Calculated properties

When rhombohedral Hf₂Ru₃Sb₂ [R3m] is calculated with r2SCAN, the longitudinal piezoelectric e constant maximised over direction is 0.31 C m⁻², the highest longitudinal piezoelectric charge constant d is 1.8 pC/N, the highest shear-mode piezoelectric charge coefficient is 3.8 pC/N, the magnitude of the hydrostatic piezoelectric coefficient d_h is 0.5 pC/N, the max. longitudinal piezo voltage constant g is 4.8 mV m/N and the largest electromechanical coupling k_t² is 0.1 %.